r2SCAN predicts that LaCuZn (space group No. 62) has a net magnetic moment of 0.00 μB per formula unit.
r2SCAN+rVV10 predicts that Tl2ThCl6 (space group No. 15) has a net magnetic moment of 0.00 μB per formula unit.
r2SCAN gives ScIn3S6 (space group No. 146) a net magnetic moment of 0.00 μB per formula unit.
optB86b-vdW gives HgAu2Se2 (space group C2/m) a net magnetic moment of 0.00 μB per formula unit.
r2SCAN+U gives Zn2FeTeO6 (space group No. 1) a net magnetic moment of 0.00 μB per formula unit.
r2SCAN+rVV10 predicts that Cd2Zn2SeS3 (space group No. 5) has a net magnetic moment of 0.00 μB per formula unit.
r2SCAN predicts that Zr2NiP (space group No. 11) has a net magnetic moment of 0.00 μB per formula unit.
r2SCAN gives Co2SiN3 (space group No. 36) a net magnetic moment of 0.00 μB per formula unit.